formula & space group & theory & result \\
\hline
Sn2CGe & No. 31 & GGA-PBEsol & volume of the unit cell (Z = 2) 171.0 Å³ \\
BaRu2BiP & No. 107 & HSE12s & volume of the unit cell (10 atoms) 227.6 Å³ \\
Pb4STe2Se & C2/m & HSE06 hybrid DFT & volume of the unit cell 497.2 Å³; number of formula units Z 2 \\
MgPt5As & No. 123 & GGA-PBEsol & volume of the unit cell 109.5 Å³; number of formula units Z 1; volume per atom 15.64 Å³ \\
r-BS & R-3m & r2SCAN+rVV10 & volume of the unit cell (hexagonal axes) 164.8 Å³; number of formula units Z 6 \\
HgZn5Se6 & No. 21 & r2SCAN meta-GGA & volume of the unit cell 569.9 Å³; number of atoms in the cell 24 \\
MgB2 & No. 141 & r2SCAN meta-GGA & volume of the unit cell 112.1 Å³; number of atoms in the cell 12 \\
BaSr2Ge3O9 & P4/mmm & GGA-PBEsol & volume of the unit cell (15 atoms) 170.1 Å³ \\